1. Ga₂Zn₃CdAg₂S₈ (P1, triclinic): hybrid DFT (HSE06) theoretical minimum direct band gap 2.67 eV